Calculated properties

formula & space group & system & theory & remark & E(0/+2) - E$_{VBM}$ [eV] & E$_{CBM}$ - E(0/+2) [eV] & E(−2/0) - E$_{VBM}$ [eV] & E$_{CBM}$ - E(−2/0) [eV] \\
\hline
cotunnite hafnium dioxide & No. 62 & point defect O$_{\mathrm{i}}$ & HSE06 hybrid DFT & further charges may be stable & 0.70 & 4.28 & 3.40 & 1.58 \\